- zinc-blende manganese monoselenide (space group F-43m, #216): DFT-HSE06 net spin moment 0.00 μ_B/atom
- Sc2ZrIn (space group P4/mmm): DFT-r2SCAN net spin moment 0.59 μ_B/atom
- Sn2Nb5Ti (space group P-4m2, #115): DFT-r2SCAN net spin moment 0.00 μ_B/atom
- V2Ta2Mg2O9 (space group P-3c1, #165): DFT-r2SCAN net spin moment 0.00 μ_B/atom
- RhCoMo4 (space group F-43m, #216): TPSS net spin moment 0.22 μ_B/atom
- PuPtAcO6 (space group P-31c, #163): DFT-r2SCAN net spin moment 0.33 μ_B/atom
- Ga4Ni9Mn3 (space group P4/mmm, #123): DFT-r2SCAN net spin moment 0.95 μ_B/atom
- Ba4Au7BF32 (space group P1, #1): DFT-r2SCAN net spin moment 0.00 μ_B/atom
- Ni2AgRu3 (space group P3m1, #156): AM05 net spin moment 0.10 μ_B/atom
- CrCs3S3 (space group Cmce, #64): r2SCAN+rVV10 net spin moment 0.43 μ_B/atom
- PtNi4Co (space group Cmmm, #65): DFT-r2SCAN net spin moment 0.92 μ_B/atom
- PaAc3Rb3Se8 (space group R-3m, #166): r2SCAN+rVV10 net spin moment 0.07 μ_B/atom
- Fe5O3F7 (space group P1, #1): r2SCAN+U net spin moment 0.00 μ_B/atom
- Hg3Mn2Hf (space group P4/mmm, #123): DFT-HSE06 net spin moment 0.00 μ_B/atom
- Zn2La3 (space group P4/mmm, #123): DFT-r2SCAN net spin moment 0.00 μ_B/atom
- Ta3LaSr2O11 (space group Immm, #71): DFT-HSE06 net spin moment 0.00 μ_B/atom
- Ni3Pd4TiGe4 (space group P-42m, #111): DFT-PBEsol net spin moment 0.01 μ_B/atom
- CdMnCs2Br6 (space group P-3m1, #164), 1/1 superlattice: LDA+U net spin moment 0.50 μ_B/atom
- TaInMn2O6 (space group R3, #146): r2SCAN+U net spin moment 0.00 μ_B/atom
- Ba4NiFeMo2O12 (space group P4/mmm): DFT-r2SCAN net spin moment 0.10 μ_B/atom
- Hf2TiWCrN5 (space group Imm2, #44): DFT-r2SCAN net spin moment 0.19 μ_B/atom
- Cs4MnAs2Cl12 (space group R-3m): r2SCAN+U+rVV10 net spin moment 0.00 μ_B/atom
- NpPaCr2O8 (space group C2, #5): r2SCAN+U net spin moment 0.17 μ_B/atom
- Nb2LaRb2O7 (space group Cmcm, #63): DFT-r2SCAN net spin moment 0.00 μ_B/atom